GGA-PBEsol run on hexagonal Zr2TaNbN4 (P-6m2, hexagonal) finished: cell volume V = 88.39 Å³, number of formula units Z = 1, volume per atom = 11.05 Å³
r2SCAN meta-GGA run on tetragonal ScNi4B2 (P4_2/mnm, tetragonal) finished: cell volume V (14 atoms) = 143.1 Å³
r2SCAN+rVV10 run on tetragonal Cu2ZrTeI4 (I4, tetragonal) finished: cell volume V = 493.0 Å³, number of formula units Z = 2
r2SCAN meta-GGA run on Ga2PAs (Cm) finished: cell volume V = 343.2 Å³, number of formula units Z = 4